Calculated properties

Na2UF6 (No. 147); r²SCAN+U; vibrational entropy at 50 K: 19.8 J/(mol K); vibrational entropy at 100 K: 69.3 J/(mol K); vibrational entropy at 200 K: 169.2 J/(mol K); vibrational entropy at 298 K: 243.9 J/(mol K); vibrational entropy at 600 K: 391.5 J/(mol K); vibrational entropy at 1000 K: 503.1 J/(mol K)
YAgW2O8 (No. 13); r2SCAN; vibrational entropy at 50 K: 30 J/(mol K); vibrational entropy at 100 K: 85 J/(mol K); vibrational entropy at 200 K: 188 J/(mol K); vibrational entropy at 298 K: 270 J/(mol K); vibrational entropy at 600 K: 449 J/(mol K); vibrational entropy at 1000 K: 593 J/(mol K)
Ag2GaBSe4 (No. 82); r2SCAN; vibrational entropy at 50 K: 53.6 J/(mol K); vibrational entropy at 100 K: 122.4 J/(mol K); vibrational entropy at 200 K: 224.8 J/(mol K); vibrational entropy at 298 K: 295.2 J/(mol K); vibrational entropy at 600 K: 427.2 J/(mol K); vibrational entropy at 1000 K: 527.2 J/(mol K)
As2Se2S (No. 12); r²SCAN+rVV10; vibrational entropy at 50 K: 30.0 J/(mol K); vibrational entropy at 100 K: 74.5 J/(mol K); vibrational entropy at 200 K: 143.0 J/(mol K); vibrational entropy at 298 K: 188.5 J/(mol K); vibrational entropy at 600 K: 273.0 J/(mol K); vibrational entropy at 1000 K: 336.5 J/(mol K)
SrAl2Si2O8 (No. 165); r2SCAN; vibrational entropy at 50 K: 13 J/(mol K); vibrational entropy at 100 K: 49 J/(mol K); vibrational entropy at 200 K: 131 J/(mol K); vibrational entropy at 298 K: 205 J/(mol K); vibrational entropy at 600 K: 378 J/(mol K); vibrational entropy at 1000 K: 529 J/(mol K)
buckhornite (Pb2BiAuTe2S3); r²SCAN+rVV10; vibrational entropy at 50 K: 89.1 J/(mol K); vibrational entropy at 100 K: 188.1 J/(mol K); vibrational entropy at 200 K: 321.3 J/(mol K); vibrational entropy at 298 K: 406.8 J/(mol K); vibrational entropy at 600 K: 560.7 J/(mol K); vibrational entropy at 1000 K: 674.1 J/(mol K)
BiSbS3 (Pnma); r²SCAN+rVV10; vibrational entropy at 50 K: 31.5 J/(mol K); vibrational entropy at 100 K: 75.0 J/(mol K); vibrational entropy at 200 K: 142.0 J/(mol K); vibrational entropy at 298 K: 188.0 J/(mol K); vibrational entropy at 600 K: 272.0 J/(mol K); vibrational entropy at 1000 K: 335.5 J/(mol K)
Lu2NiMnO6 (P21/c); r²SCAN+U; vibrational entropy at 50 K: 13 J/(mol K); vibrational entropy at 100 K: 47 J/(mol K); vibrational entropy at 200 K: 123 J/(mol K); vibrational entropy at 298 K: 192 J/(mol K); vibrational entropy at 600 K: 342 J/(mol K); vibrational entropy at 1000 K: 464 J/(mol K)
KNa2AuO2 (No. 58); r2SCAN; vibrational entropy at 50 K: 23.4 J/(mol K); vibrational entropy at 100 K: 64.8 J/(mol K); vibrational entropy at 200 K: 134.4 J/(mol K); vibrational entropy at 298 K: 184.8 J/(mol K); vibrational entropy at 600 K: 282.6 J/(mol K); vibrational entropy at 1000 K: 357.0 J/(mol K)
GeP2 (No. 55); r²SCAN+rVV10; vibrational entropy at 50 K: 6.6 J/(mol K); vibrational entropy at 100 K: 21.0 J/(mol K); vibrational entropy at 200 K: 51.3 J/(mol K); vibrational entropy at 298 K: 75.3 J/(mol K); vibrational entropy at 600 K: 123.6 J/(mol K); vibrational entropy at 1000 K: 161.1 J/(mol K)
Ir2S3 (No. 167); r2SCAN; vibrational entropy at 50 K: 7.0 J/(mol K); vibrational entropy at 100 K: 28.5 J/(mol K); vibrational entropy at 200 K: 75.5 J/(mol K); vibrational entropy at 298 K: 114.5 J/(mol K); vibrational entropy at 600 K: 194.0 J/(mol K); vibrational entropy at 1000 K: 256.0 J/(mol K); vs experiment: Ir2S3 (orthorhombic, Pbcn): standard entropy 97 J/(mol K)
Ba2CoF6 (P-1); r²SCAN+U; vibrational entropy at 50 K: 27.0 J/(mol K); vibrational entropy at 100 K: 86.4 J/(mol K); vibrational entropy at 200 K: 193.5 J/(mol K); vibrational entropy at 298 K: 270.0 J/(mol K); vibrational entropy at 600 K: 418.5 J/(mol K); vibrational entropy at 1000 K: 531.9 J/(mol K)